DFT-r2SCAN run on hexagonal intermetallic Sc₂Co₃Pt [P6₃/mmc] finished: Sc-site field-gradient asymmetry parameter = 0.00, EFG tensor eigenvalue Vzz for Co = -0.98 ×10²¹ V/m²
HSE06+SOC run on La(SeO3)F [P21/m], holes finished: peak τ-scaled power factor σS²/τ at 300 K = 10 ×10¹⁰ W/(m K² s), peak τ-scaled power factor σS²/τ at 600 K = 23 ×10¹⁰ W/(m K² s), peak τ-scaled power factor σS²/τ at 900 K = 32 ×10¹⁰ W/(m K² s)